{"compound": "C15 Fe2La", "method": "r2SCAN+rVV10", "cell volume (Z = 8) [Å³]": 423.5}
{"compound": "triclinic Fe2SbAsS2", "space_group": "P-1, No. 2", "method": "MACE-MPA-0 (machine-learned potential)", "unit cell volume [Å³]": 185.6, "number of formula units Z": 2}
{"compound": "tetragonal TiO2", "space_group": "P42/nmc, No. 137", "method": "r2SCAN meta-GGA", "unit cell volume (Z = 2) [Å³]": 59.02, "volume per atom [Å³]": 9.836}
{"compound": "V2WMoS8", "space_group": "Imm2", "method": "rev-vdW-DF2", "unit-cell volume [Å³]": 419.8, "number of formula units Z": 2}